Computed values

Bi₃ZrIr₄O₁₄ (R3̄m, rhombohedral); PBEsol; unit cell volume (hexagonal axes) 795.3 Å³; number of atoms in the cell 66
Mn2CrGa (P4/mmm); r2SCAN; unit cell volume (Z = 1) 58.04 Å³
PbFe2S3 (Cmcm); PBEsol; unit cell volume 420.0 Å³; number of atoms in the cell 24; volume per atom 17.50 Å³
CaFeSi₂O₆ (C2/c, monoclinic); PBEsol; unit cell volume (Z = 4) 441.4 Å³
Al₄N₃P (P3m1, trigonal); r2SCAN; unit cell volume 99.78 Å³; number of formula units Z 1; volume per atom 12.47 Å³
fcc Ir (Fm3̄m, cubic); LDA; unit cell volume (4 atoms) 55.22 Å³
hexagonal NbB₂; r2SCAN; unit cell volume 27.70 Å³; number of atoms in the cell 3
W2Mo2STe7 (Pm); rev-vdW-DF2; unit cell volume (12 atoms) 295.0 Å³
ordered Sr₀.₂₅Ca₀.₇₅Ni (P3m1, trigonal); HISS; unit cell volume (8 atoms) 212.9 Å³; volume per atom 26.61 Å³
Ba₃SrTa₂O₉ (P3̄m1, trigonal); SevenNet-l3i5 (machine-learned potential); unit cell volume (Z = 1) 241.7 Å³
MoRhCu2 (P4/mmm); r2SCAN; unit cell volume 52.98 Å³; number of formula units Z 1
MgZr₄N (C2/c, monoclinic); r2SCAN; unit cell volume (24 atoms) 479.5 Å³
BaMoAl4Ge2 (P4/mmm); r2SCAN; unit cell volume 164.8 Å³; number of formula units Z 1; volume per atom 20.60 Å³
InGa₃SbAs₃ (Amm2, orthorhombic); PBE; unit cell volume 430.4 Å³; number of formula units Z 2
Cd₂Zn₄S₂TeSe₃ (Cm, monoclinic); PET-OMAD-S+D3(BJ) (machine-learned potential); unit cell volume (24 atoms) 558.3 Å³
Ga₃Al₃P₅Sb (P3m1, trigonal); PBE; unit cell volume 266.9 Å³; number of atoms in the cell 12
RbAgO (I4/mmm, tetragonal); r2SCAN+rVV10; unit cell volume 568.3 Å³; number of formula units Z 8; volume per atom 23.68 Å³
Bi₂NpO₆ (Pnnm, orthorhombic); r2SCAN+U; unit cell volume (Z = 2) 305.6 Å³
BaPtInGe₂ (I4mm, tetragonal); PET-MAD-S 1.6 (machine-learned potential); unit cell volume 234.4 Å³; number of atoms in the cell 10; volume per atom 23.44 Å³
Ca4Cu3Ga (Pmm2); PBEsol; unit cell volume (Z = 1) 188.2 Å³
LiInSi₂O₆ (C2/c, monoclinic); SevenNet-l3i5 (machine-learned potential); unit cell volume 469.6 Å³; number of formula units Z 4
Pd₂Zn₁₁ (I4̄3m, cubic); r2SCAN; unit cell volume (Z = 4) 732.2 Å³
braunite (Mn₇SiO₁₂); revPBE; unit cell volume (160 atoms) 1739 Å³
Y3ScIr4 (P4/mmm); r2SCAN; unit cell volume (Z = 1) 152.3 Å³; volume per atom 19.04 Å³
CsLiCdS2 (I-4m2); PBEsol; unit cell volume 248.5 Å³; number of atoms in the cell 10
Hf₉W₄S (P6₃/mmc, hexagonal); MACE-MPA-0 (machine-learned potential); unit cell volume (28 atoms) 556.5 Å³; volume per atom 19.88 Å³
Sc₂InAlN₄ (P4mm, tetragonal); BEEF-vdW; unit cell volume 90.75 Å³; number of formula units Z 1
CBrN (R3m, rhombohedral); r2SCAN+D3(BJ); unit cell volume (hexagonal axes, 9 atoms) 195.5 Å³; volume per atom 21.72 Å³
Cu2B2SeS3 (C2); r2SCAN; unit cell volume 235.4 Å³; number of formula units Z 2; volume per atom 14.71 Å³
Ta₂VN₃ (Ima2, orthorhombic); PBEsol; unit cell volume 251.9 Å³; number of formula units Z 4; volume per atom 10.50 Å³
TiRuSi₂ (P4/mmm, tetragonal); LDA; unit cell volume 52.35 Å³; number of atoms in the cell 4
Mo₂Ru (I4/mmm, tetragonal); PBEsol; unit cell volume 89.09 Å³; number of formula units Z 2; volume per atom 14.85 Å³